formula, symmetry, functional, result
La2C2F, C2/c, DFT-r2SCAN, conventional cell volume 385.0 Å³; number of formula units Z 4
beryllium gold oxide BeAu2O4, I4_1/amd, r²SCAN+rVV10, cell volume (Z = 4) 332.9 Å³
sodium vanadium oxide NaVO2, I4_1/amd, r²SCAN+U, unit-cell volume 331.8 Å³; number of atoms in the cell 32
InAuSn intermetallic, I4/mmm, DFT-PBEsol, conventional cell volume (Z = 4) 271.4 Å³